Within r²SCANh, LuBi₇Ge₆O₂₄ in R3 is found to have a unit cell volume (hexagonal axes) of 1719 Å³, a number of atoms in the cell of 114 and a volume per atom of 15.08 Å³.

NiTaF₆ in Fm-3m was studied in DFT (LDA) (remark: doubtful), where its unit cell volume (32 atoms) equals 497.0 Å³ and its volume per atom equals 15.53 Å³.

LaRh₂AsP in P4/nmm was studied in DFT (r2SCAN), where its unit cell volume equals 177.5 Å³, its number of formula units Z equals 2 and its volume per atom equals 17.75 Å³.

Ir₂Zn₃ in R-3m was studied in DFT (r2SCAN), where its unit cell volume (hexagonal axes, Z = 3) equals 209.1 Å³.